First-principles data

compound	space group	theory	superconducting gap parameter Δ without local 4f moments [meV]	relative variation of the superconducting energy gap with 4f local moments excluded [%]	λ_L (no 4f moments) [nm]	coherence length ξ neglecting 4f moments [nm]	Sommerfeld constant γ including the electron-phonon factor (1 + λ) [mJ/(K² mol of formula units)]	total DOS at the Fermi level (both spins) [per eV per atom]
Ni4Pr3Ge4	Immm	r2SCAN	0.22	62	70	220	27	0.67